DFT results

Formula	Space group	Method	Remark	Result
C13H10CuN2O4	P21, No. 4	hybrid DFT (HSE06)	-	highest Cu on-site moment magnitude within atom-centered spheres 0.77 μ_B
V2CuC	R-3m, No. 166	DFT (r2SCAN)	-	ΔEf -0.3 eV atom⁻¹
La2InBi	Cmcm, No. 63	r2SCAN+rVV10	-	modulus of the bismuth nuclear quadrupole coupling e²Qq/h 76.5 MHz; highest ν_NQR(Bi) 12.7 MHz
Ti2PdAg	P4/mmm, No. 123	MACE-MPA-0 (machine-learned potential)	-	lowest zone-center optical phonon frequency (negative if imaginary) 86.08 1/cm
stibioclaudetite (SbAsO3)	P21/c	diffusion Monte Carlo on cohesion (with LDA's fixed nodes, against r2SCAN+rVV10)	-	DMC correction to E_coh -0.19 eV atom⁻¹
YbRuIrGe2	I-4m2, No. 119	DFT (r2SCAN)	-	absolute local spin moment on Yb including SOC 0.18 μ_B; total spin moment M_spin with spin–orbit coupling (SOC) 0.21 μB per formula unit
PaMoO5	C2/c, No. 15	hybrid DFT (HSE06)	-	atomic volume 14 Å^3/atom
Y2Ti3O9	Pnma, No. 62	DFT (r2SCAN)	-	average Bader charge of Y 2.24 e; average Bader charge of Ti 2.35 e; average Bader charge of O -1.28 e
Hf2Co3Si	P63/mmc, No. 194	DFT-PBEsol	without LO-TO splitting	highest phonon wavenumber at q = 0 (without LO–TO splitting) 410 1/cm
CaAu6Sn	P-1, No. 2	DFT (r2SCAN)	-	interband imaginary permittivity ε″ at 3 eV 7.3; interband imaginary permittivity ε″ at 5 eV 5.4
In4Se5S	C2/m, No. 12	hybrid DFT (HSE06)	-	calculated min. direct gap 0.53 eV; calculated band gap including spin-orbit coupling 0.30 eV; calculated min. direct gap (incl. SOC) 0.48 eV
Ag(HF2)2F2	C2/m	r2SCAN+rVV10 shifted to the HSE06 gap	-	refractive index in the long-wavelength limit 1.84; electronic part of the relative permittivity (εel) 3.38; real part of the complex refractive index at 589 nm 1.96; birefringence Δn at long wavelengths 0.230; Δn(589 nm) 0.224; direct absorption edge (α = 1 μm⁻¹) 2.70 eV